First-principles data

NiO4SnZn (Imma); r2SCAN+U; isochoric specific heat capacity (298 K) 0.439 J/(g K)
InS (R3m); r2SCAN+rVV10; isochoric specific heat capacity (298 K) 0.313 J/(g K)
CdO6PtSr3 (R-3c); r2SCAN; isochoric specific heat capacity (298 K) 0.344 J/(g K)
Zn3BeS4 (R3m); r2SCAN; isochoric specific heat capacity (298 K) 0.519 J/(g K)
CuGaSTe (I2_12_12_1); r2SCAN; isochoric specific heat capacity (298 K) 0.319 J/(g K)
Zn2SiO4 (I-42m); r2SCAN; isochoric specific heat capacity (298 K) 0.549 J/(g K)
BaCu2F8 (C2); r2SCAN; isochoric specific heat capacity (298 K) 0.549 J/(g K)
FHoMoO4 (P2_1/c); r2SCAN; isochoric specific heat capacity (298 K) 0.388 J/(g K)
Nd2O2Se (P-3m1); r2SCAN; isochoric specific heat capacity (298 K) 0.274 J/(g K)
NaSmTe2 (R-3m); r2SCAN+rVV10; isochoric specific heat capacity (298 K) 0.227 J/(g K)
As4BeCdGe2 (I-4); r2SCAN; isochoric specific heat capacity (298 K) 0.319 J/(g K)
Th2N2Se (P-3m1); r2SCAN; isochoric specific heat capacity (298 K) 0.188 J/(g K)
AlMgS7Y3 (P6_3); r2SCAN; isochoric specific heat capacity (298 K) 0.493 J/(g K)
Cl3CrRb (C2/c); r2SCAN+U+rVV10; isochoric specific heat capacity (298 K) 0.485 J/(g K)
double perovskite CoMnNd2O6; r2SCAN+U; isochoric specific heat capacity (298 K) 0.396 J/(g K)
GeIn2NiO6 (R3); r2SCAN+U; isochoric specific heat capacity (298 K) 0.416 J/(g K)
RbKCd2P2 (P-3m1); r2SCAN+rVV10; isochoric specific heat capacity (298 K) 0.346 J/(g K)
B2FeO6Sn2 (C2/m); r2SCAN+U+rVV10; isochoric specific heat capacity (298 K) 0.458 J/(g K)
Ca3MoN4 (Pmn2_1); r2SCAN; isochoric specific heat capacity (298 K) 0.559 J/(g K)
GeO8P2Pb (C2/c); r2SCAN; isochoric specific heat capacity (298 K) 0.416 J/(g K)
r-BN (R3m); r2SCAN+rVV10; isochoric specific heat capacity (298 K) 0.781 J/(g K)
wurtzite-stannite Cu2GeHgS4 (Pmn2_1); r2SCAN; isochoric specific heat capacity (298 K) 0.345 J/(g K)
Hf2Pt4Sb4Ti (I-42m); r2SCAN; isochoric specific heat capacity (298 K) 0.157 J/(g K)
MgAl(HPO4)(PO4)·2H2O (P2_1); r2SCAN; isochoric specific heat capacity (298 K) 0.946 J/(g K)